rhombohedral Ga3AlAs3N (space group No. 160) by DFT (PBEsol) -> unit cell volume (hexagonal axes) 472.2 Å³, number of atoms in the cell 24
fcc Ca (space group Fm-3m) by DFT (r2SCAN) -> volume of the unit cell (4 atoms) 172.3 Å³, volume per atom 43.07 Å³
orthorhombic Zn3Si2O7 (space group No. 20) by DFT (r2SCAN) -> volume of the conventional unit cell 593.8 Å³, number of atoms in the cell 48, volume per atom 12.37 Å³
simple cubic Sb by PBE+D3(BJ) -> unit-cell volume 28.67 Å³, number of atoms in the cell 1
monoclinic C8H8CdN6S2 (space group No. 14) by r2SCAN+rVV10 -> conventional cell volume (50 atoms) 586.5 Å³, volume per atom 11.73 Å³
tetragonal Ti2RhAl8 (space group No. 123) by DFT (PBEsol) -> unit cell volume 173.1 Å³, number of atoms in the cell 11, volume per atom 15.74 Å³
rhombohedral CaY2SnO6 (space group No. 146) by DFT (LDA) -> unit-cell volume (hexagonal axes) 404.3 Å³, number of atoms in the cell 30, volume per atom 13.48 Å³
LaCu4Sn2 (space group I4/mcm) by hybrid DFT (HSE06) -> volume of the conventional unit cell (28 atoms) 517.9 Å³
trigonal Ti2SSe3 (space group No. 156) by GFN1-xTB (tight binding) (remark: doubtful: it relaxed to a cell whose proportions differ from the given one's by over 8%) -> unit cell volume 112.2 Å³, number of atoms in the cell 6
monoclinic KTaI6 (space group No. 12) by HSE06+D3 -> conventional cell volume 703.3 Å³, number of formula units Z 2, volume per atom 43.96 Å³
orthorhombic Hf2CN (space group No. 58) by DFT (PBEsol) -> conventional cell volume (Z = 2) 94.88 Å³, volume per atom 11.86 Å³
tetragonal Nb4Pt (space group No. 87) by DFT (r2SCAN) -> unit cell volume (10 atoms) 173.9 Å³, volume per atom 17.39 Å³
monoclinic La2Nd2O5 (space group No. 12) by DFT (r2SCAN) -> unit-cell volume 325.3 Å³, number of atoms in the cell 18
rock-salt InAs (space group Fm-3m) by HISS -> conventional cell volume 180.1 Å³, number of formula units Z 4, volume per atom 22.52 Å³
La4Ir2Br (space group R-3m) by r2SCAN+rVV10 -> cell volume V (hexagonal axes) 663.4 Å³, number of formula units Z 3
rhombohedral La2MgNiO6 (space group No. 148) by r2SCAN+U -> conventional cell volume (hexagonal axes) 342.0 Å³, number of atoms in the cell 30